When Lu₂CuO₄ (I4/mmm) is calculated with r²SCAN+U, the distance to the convex hull is 84 meV per atom and the D_calc is 9.65 g/cm^3.

When La₂Pd₃Ga₂ (Cmcm) is calculated with r²SCAN, the elastic stiffness constant C11 is 137 GPa, the elastic stiffness constant C12 is 69.2 GPa, the elastic stiffness constant C13 is 83.6 GPa, the elastic stiffness constant C22 is 133 GPa, the elastic stiffness constant C23 is 73.4 GPa and the elastic stiffness constant C33 is 114 GPa.

We ran r²SCAN+rVV10 on TlHgICl₂ (P2₁/m) and found that its occupation n_6s per Tl atom is 2.0, its band center ε_6s − E_VBM of occupied Tl states is -3.33 eV, its occupation n_6p per Tl atom is 0.9, its occupation n_5d per Hg atom is 9.9, its band center ε_5d − E_VBM of occupied Hg states is -5.68 eV and its occupation n_5p per I atom is 5.2.

When Sr₂Pd₃Ga₄Sn (P4̄m2) is calculated with r²SCAN, the average net Bader charge per Sr atom is 1.40 e, the average net Bader charge per Pd atom is -0.95 e, the average net Bader charge per Ga atom is 0.06 e and the average net Bader charge per Sn atom is -0.16 e.

When Ge₇Si₉ (Pm) is calculated with r²SCAN, the ε∞ is 13.1, the ionic dielectric constant ε_ion is 0.02, the refractive index (RI) is 3.61, the birefringence δ is 0.008, the reflectivity below the band gap is 0.321 and the electronic polarizability volume is 64.8 Å³ per formula unit.

We ran r²SCAN on Pa₄CmO₁₀ (R3̄m) and found that its maximum spin moment within an atomic sphere is 6.46 μB.

We ran PBEsol+SOC on Hf₂ScN (P6₃/mmc) and found that its theoretical E_gap is 0.0 eV.

We ran r²SCAN+rVV10 on GaMo₄Te₈ (F4̄3m) and found that its electric field gradient Vzz at Ga is 0.36 ×10²¹ V/m², its Ga quadrupolar asymmetry parameter ηQ is 0.57, its Ga NQCC (absolute value) is 1.49 MHz, its highest Ga NQR frequency is 0.783 MHz, its electric field gradient Vzz at Mo is -2.18 ×10²¹ V/m² and its Mo quadrupolar asymmetry parameter ηQ is 0.65.

When the (10-10) surface of Ti3Co2Cu (P-3m1) (14.5 Å film) is calculated with PBEsol, the E_surf is 2.3 J m⁻².

When negative charge carriers (e⁻) in BaZnSn (P6₃/mmc) is calculated with r²SCAN + SOC (remark: The undoped crystal's own electrons and holes change the coefficient by 10 μV/K or more up to 10²¹ per cm³ at 300 K, up to 10²¹ at 600 K and up to 10²¹ at 900 K, and the second set's often at heavier doping and lower temperature too. Those values hang on the overlap, and on giving electrons and holes the same relaxation time. r2SCAN can close a real gap), the Seebeck coefficient S at T = 600 K and doping concentration 1e+19 cm⁻³ is -10 μV K⁻¹, the Seebeck coefficient S at T = 600 K and doping concentration 1e+20 cm⁻³ is -13 μV K⁻¹ and the Seebeck coefficient S at T = 600 K and doping concentration 1e+21 cm⁻³ is -31 μV K⁻¹.

We ran r²SCAN on Gd₂Al (Pnma) and found that its net magnetization is 2.19 T and its spin polarization P at the Fermi energy is 32 %.

When AlF₃(011̄2) [R3̄c] on CaNb₂O₆(010) [Pbcn] is calculated with r²SCAN+rVV10 with HSE06 band edges, the valence-band offset (AlF₃ minus CaNb₂O₆) is -2.41 eV and the conduction-band offset (AlF₃ minus CaNb₂O₆) is 3.05 eV.

When Sc₂HfFe₅Co (P3̄m1) is calculated with r²SCAN, the net magnetic moment μ is 1.1 μB/atom.

We ran r²SCAN+rVV10 on CaPtO₃(110) [Cmcm] with a GaSb(110) [F4̄3m] overlayer and found that its work of separation is 1.97 J m⁻², its closest atomic contact across the interface is 1.85 Å and its interface dipole is -0.79 eV.

When Rb₂MgPaSe₄ (P2/m) is calculated with r²SCAN+rVV10, the first-neighbor distance r(Mg–Se) is 2.83 Å, the first-neighbor distance r(Pa–Se) is 2.84 Å and the first-neighbor distance r(Rb–Se) is 3.37 Å.

When Pt₃Au (R3̄m) is calculated with r²SCAN, the r.m.s. velocity on the Fermi surface is 4.75 10⁵ m/s, the plasma frequency ωp along a is 7.38 eV, the Drude plasma frequency for E ∥ b is 7.38 eV and the ωp (E ∥ c) is 5.49 eV.

We ran r²SCAN on Mg₃Pd₃In (R3̄m) and found that its elastic stiffness constant C11 is 154 GPa, its elastic stiffness constant C12 is 77.2 GPa, its elastic stiffness constant C13 is 59.3 GPa, its elastic stiffness constant C33 is 139 GPa, its elastic stiffness constant C44 is 24.3 GPa and its elastic stiffness constant C14 is 14.7 GPa.

We ran r²SCAN on Co₂Pd₆Cu (P6̄m2) and found that its optical absorption per unit volume of a small spherical particle in water between 400 and 700 nm is 15 μm²/μm³ and its optical absorption per unit volume of a small spherical particle in water between 700 and 1350 nm is 3.6 μm²/μm³.

We ran PET-OMAD-S (machine-learned potential) on the (100) surface of Cs2SnBr4I2 (I4/mmm) (11.9 Å film) and found that its E_surf is 0.1 J m⁻².

We ran r²SCAN on Fe₂Ni₆Ga (C2/m) and found that its elastic stiffness constant C46 is -5.8 GPa.

When holes in C₁₁H₁₆N₂O₆Zn (P1) is calculated with HSE06 + SOC, the Seebeck coefficient S at T = 600 K and doping concentration 1e+18 cm⁻³ is 750 μV K⁻¹, the Seebeck coefficient S at T = 600 K and doping concentration 1e+19 cm⁻³ is 552 μV K⁻¹, the Seebeck coefficient S at T = 600 K and doping concentration 1e+20 cm⁻³ is 353 μV K⁻¹ and the Seebeck coefficient S at T = 600 K and doping concentration 1e+21 cm⁻³ is 156 μV K⁻¹.

When BaSrY₂S₅ (Pnma) is calculated with the learned potential PET-MAD, at its own relaxed structure and not DFT's, the volume after relaxation with a machine learning potential is 28.00 Å^3/atom, the formation energy ΔEf with structures relaxed and evaluated by a machine-learned interatomic potential is -2.449 eV atom⁻¹ and the energy relative to competing phases from a machine-learning potential at its own optimized geometries is 56 meV per atom.

We ran LDA on germanium selenide (R3̄m) ([11̄00]–[112̄0] shear strain: +2.4%) and found that its lowest zone-centre optic mode frequency (negative when imaginary) is 68.74 1/cm.

We ran HSE06 on Cs₃H₂I (P3̄m1) and found that its theoretical E_gap is 3.6 eV.

When Na₂SeS (P6̄m2) is calculated with r²SCAN+rVV10, the enthalpy of formation is -1.0 eV atom⁻¹.

When La₂AuInSe₅ (Cmc2₁) is calculated with r²SCAN+rVV10, the distance to the convex hull is 73 meV per atom, the cohesive energy of the solid is 4.62 eV atom⁻¹, the D_calc is 6.98 g/cm^3 and the energy of formation including the spin-orbit interaction is -1.454 eV atom⁻¹.

We ran HSE06 on BaGaUO₅ (C2/c) and found that its largest unsigned sphere-projected magnetic moment among uranium sites is 0.87 μB.

We ran HSE06 + SOC on electrons in SrCaLaBiO6 (Pc) and found that its maximum S²σ/τ at room temperature for abs(S) ≥ 100 μV/K is 4.4 ×10¹⁰ W/(m K² s).

We ran r²SCAN+rVV10 with HSE06 band edges on the TaSi₂(101̄0) [P6₄22]/CaZrO₃(001) [Pnma] interface (remark: this method failed a lab check: a barrier's change between two metals on one substrate) and found that its n-SBH is 1.33 eV and its p-SBH is 4.31 eV.

We ran r²SCAN on ScGeTaO6 (P42nm) and found that its ωLO,max is 818 1/cm.

When TlBiCu2Cl6 (R-3) is calculated with r²SCAN+rVV10 shifted to the HSE06 gap, the static refractive index n(0) is 2.03, the ε∞ is 4.11, the real refractive index (589 nm) is 2.13, the long-wavelength Δn is 0.163, the birefringence at 589 nm is 0.206 and the Abbe coefficient is 12.

When NbMo₂CN₂ (Amm2) is calculated with OFR2 (remark: doubtful: it includes the strain energy of another functional's geometry), the enthalpy of formation is -0.8 eV atom⁻¹.